ThSrRb2Se4 (P2/m); r²SCAN+rVV10; mean Bader basin volume (Rb) 29.3 Å³; mean Bader basin volume (Sr) 19.5 Å³; mean Bader basin volume (Th) 22.6 Å³; mean Bader basin volume (Se) 41.7 Å³
TaSnS2 (P63/mmc); r²SCAN; mean Bader basin volume (Sn) 27.5 Å³; mean Bader basin volume (Ta) 13.1 Å³; mean Bader basin volume (S) 21.8 Å³
C18H10CuN4O4 (P-1); r²SCAN+rVV10; mean Bader basin volume (Cu) 10.2 Å³; mean Bader basin volume (C) 9.2 Å³; mean Bader basin volume (O) 16.2 Å³; mean Bader basin volume (N) 14.4 Å³; mean Bader basin volume (H) 6.0 Å³
CaCo3O13P3 (P21/m); r²SCAN+U; mean Bader basin volume (Ca) 12.3 Å³; mean Bader basin volume (Co) 8.1 Å³; mean Bader basin volume (P) 2.8 Å³; mean Bader basin volume (O) 14.5 Å³
BiNa2K3F9 (P-3m1); r²SCAN; mean Bader basin volume (K) 21.1 Å³; mean Bader basin volume (Na) 7.5 Å³; mean Bader basin volume (Bi) 14.6 Å³; mean Bader basin volume (F) 17.6 Å³
C28H37N3O9 (P1); r²SCAN+rVV10; mean Bader basin volume (C) 8.5 Å³; mean Bader basin volume (H) 5.5 Å³; mean Bader basin volume (O) 15.2 Å³; mean Bader basin volume (N) 12.9 Å³
Y2Rb2TeSe3 (P3m1); r²SCAN+rVV10; mean Bader basin volume (Rb) 28.5 Å³; mean Bader basin volume (Y) 15.7 Å³; mean Bader basin volume (Te) 46.3 Å³; mean Bader basin volume (Se) 39.3 Å³
La4Sr3O9 (Cc); r²SCAN; mean Bader basin volume (Sr) 16.6 Å³; mean Bader basin volume (La) 18.6 Å³; mean Bader basin volume (O) 15.2 Å³